[PBEsol] barium germanate (space group P63/mmc): unit cell volume = 139.0 Å³, number of atoms in the cell = 10
[PBEsol] LaPd2Au4 (space group I4/mmm): conventional cell volume = 259.8 Å³, number of atoms in the cell = 14, volume per atom = 18.56 Å³
[PBEsol] TaSi2CGe2 (space group Imm2): volume of the conventional unit cell (12 atoms) = 209.8 Å³
[EAM (force field)] CoNi3 (space group Cmmm): unit-cell volume (8 atoms) = 87.70 Å³